With r2SCAN, we obtain for BaSi2O2N2 [Cmc21, #36] (remark: has imaginary modes) a most imaginary phonon frequency of -15 cm-1, a highest phonon frequency of 1092 cm-1 and a highest longitudinal phonon frequency at gamma of 1087 cm-1.
With r2SCAN, we obtain for CrP2F [Cmcm, #63] (remark: has imaginary modes) a most imaginary phonon frequency of -58 cm-1 and a highest phonon frequency of 477 cm-1.